At the a learned potential, harmonic, on a structure that the potential relaxed and DFT didn't level, La2YTa2SbO12 (C2/c) shows an upper edge divided by lower edge of the lowest-frequency gap in the phonon spectrum computed with a machine-learning force field (1 without a gap) of 1.05, a MLIP zero-point energy E_ZPE of 67.0 meV per atom and a MLIP vibrational entropy S_vib at 298 K of 356 J/(mol K).